With DFT (PBEsol), we obtain for a Cu dopant on a vanadium site in α-V<sub>2</sub>O<sub>5</sub> (substitution level 1/8) a net spin moment of the cell of 2 μB and a largest spin moment on one atom of 1.249 μB.
With r2SCAN meta-GGA, we obtain for monoclinic HoWO<sub>4</sub>Cl (space group C2/m) (remark: 4f levels left out) an energy above hull of 0.0 meV/atom, a density of 6.21 g/cm³ and a formation energy with spin-orbit coupling of -2.837 eV/atom.
Calculations on orthorhombic Rb<sub>5</sub>Sb<sub>2</sub>Br<sub>2</sub> (space group Cmce) with r2SCAN+rVV10 yield a formation energy of -1.2 eV per atom.
Calculations on triclinic sodium thallium copper chloride Na<sub>2</sub>TlCu<sub>2</sub>Cl<sub>6</sub> (space group P-1) with r2SCAN+rVV10 yield a formation energy of -1.3 eV per atom.
Calculations on cubic zirconium nickel antimonide Zr<sub>3</sub>Ni<sub>3</sub>Sb<sub>4</sub> (space group I-43d) with r2SCAN+rVV10 yield a bulk modulus of 133 GPa.
Calculations on a Po-site vacancy in monoclinic CsSbPo<sub>2</sub> (space group P2<sub>1</sub>/c) (Wyck. 4e, frac. coords 0.14 0.76 0.54, defect's lowest-energy growth limit) with r2SCAN+rVV10 with HSE06 band edges yield a formation energy with Fermi level in mid gap of 0.76 eV.
With DFT (PBEsol), we obtain for InAl3Bi4 (space group P3m1) a shear modulus (Hill average) of 19.23 GPa, a Young's modulus (Hill average) of 49.92 GPa, an elastic constant C11 of 68.54 GPa, an elastic constant C12 of 30.73 GPa, an elastic constant C13 of 22.58 GPa and an elastic constant C33 of 82.39 GPa.
Calculations on a Sb-site vacancy in monoclinic Sb<sub>2</sub>S<sub>3</sub> (space group C2/m) (Wyckoff position 4i (0.25, 0, 0.68), at the chemical potential limit that most favours the defect) with r2SCAN+rVV10 with HSE06 band edges (remark: further charges may be stable) yield a formation energy with Fermi level in mid gap of 0.71 eV.
With r2SCAN meta-GGA, we obtain for tetragonal Sr-La-Mg compound SrLaMg<sub>2</sub> (space group P4/mmm) a unscreened plasma energy of free electrons of 1.89 eV, a least unscreened plasma energy over polarisations of 1.65 eV, a lowest plasmon of 9.82 eV, a plasmonic quality −ε1/ε2 at 633 nm of 0.20, a sunlight absorbed by an opaque piece of 41 % and a daylight through a 10 nm film of 36 %.
With r2SCAN+rVV10 with HSE06 band edges, we obtain for interstitial Si in 2H-WS<sub>2</sub> a transition level above valence band (+2/+1) of 0.82 eV and a transition level below conduction band (+2/+1) of 0.76 eV.
With r2SCAN meta-GGA, we obtain for the cubic Fe-Be compound FeBe<sub>5</sub> (100) surface (space group F-43m) (terminated by half a layer of Be over 2 Be) a surface energy of 2.4 J/m².
With r2SCAN+rVV10, we obtain for tetragonal Ag<sub>5</sub>PO<sub>4</sub> (space group I-4) a volume of 14 Å³ per atom.
With r2SCAN+rVV10, we obtain for BaAu2AsSe4 (space group I222) a states at the Fermi level per eV per atom of its element (Ba 5d) of 0.13, a states at the Fermi level per eV per atom of its element (Au 5d) of 0.11, a states at the Fermi level per eV per atom of its element (As 4s) of 0.51, a states at the Fermi level per eV per atom of its element (As 4p) of 0.039 and a states at the Fermi level per eV per atom of its element (Se 4p) of 0.58.
Calculations on non-crystalline In<sub>0.81</sub>Mg<sub>0.19</sub>O<sub>1.41</sub> with r2SCAN+rVV10 (remark: a learned potential made the glass) yield an electronic dielectric constant of 4.32 and a static dielectric constant of 15.0.
With r2SCAN meta-GGA, we obtain for Ba2Al3InSe4Te4 (space group Pm) a formation energy of -1.2 eV per atom.
Calculations on tetragonal Cu-In compound Cu<sub>4</sub>In (space group I4/m) with r2SCAN meta-GGA yield an elastic constant (C16) of -22.3 GPa.